DFT results

MnNi5Zn2 (I4/mmm) by r2SCAN -> absolute value of the nuclear quadrupole coupling constant of zinc 3.87 MHz, highest Zn NQR frequency 1.16 MHz
Ge(100) with a LaZn5(0001) overlayer, fit 4 by r²SCAN+rVV10 (remark: this method failed a lab check: work of separation) -> work of separation W_sep 2.01 J/m2